InGe<sub>3</sub>N<sub>5</sub> (Pm, no. 6) by r²SCAN => net spin moment 0.00 μB/atom